DFT results

Nb by DFT (PBEsol) → unit-cell volume 34.88 Å³, number of atoms in the cell 2
PbZrSrBaO6 (space group Pmmm) by rVV10+U → unit cell volume (10 atoms) 154.5 Å³, volume per atom 15.45 Å³
PdIr2Ge (space group P4/mmm) by DFT (r2SCAN) → unit cell volume (4 atoms) 57.40 Å³
Li2MgPb (space group Fm-3m) by DFT (PBEsol) → unit-cell volume (16 atoms) 309.9 Å³
Pb2OFBr (space group Cmme) by HSEsol → cell volume V (20 atoms) 424.7 Å³
Ge7Se6Te (space group C2/m) by PET-OMat-S (machine-learned potential) → unit cell volume 656.2 Å³, number of atoms in the cell 28
Mg7SiN6 (space group Ibam) by DFT (PBE) → cell volume 648.5 Å³, number of atoms in the cell 56, volume per atom 11.58 Å³
Fe2AsI (space group P-6m2) by DFT (PBEsol) → unit cell volume 71.59 Å³, number of formula units Z 1
Ca3La (space group Pm-3m) by r2SCAN+D4 → unit cell volume 169.4 Å³, number of atoms in the cell 4, volume per atom 42.34 Å³
HfTa2C3 (space group P-3m1) by DFT (PBEsol) → volume of the conventional unit cell (6 atoms) 68.18 Å³
HfSeS (space group P2/m) by SevenNet-l3i5+D3(BJ) (machine-learned potential) → unit-cell volume (Z = 2) 139.2 Å³
Ti2WHfO8 (space group Pm) by DFT (PBEsol) → cell volume (Z = 1) 133.3 Å³, volume per atom 11.11 Å³
GaB3As2PSb (space group Cm) by DFT-LDA → unit-cell volume (16 atoms) 253.2 Å³
Ru3Rh7 (space group C2/m) by DFT (r2SCAN) → unit cell volume (Z = 2) 273.0 Å³
Ti2BC (space group Cmcm) by DFT-LDA → volume of the unit cell (16 atoms) 161.1 Å³
WMoS3Se (space group P3m1) by PBE+D3(BJ) → volume of the conventional unit cell 215.2 Å³, number of formula units Z 2, volume per atom 17.93 Å³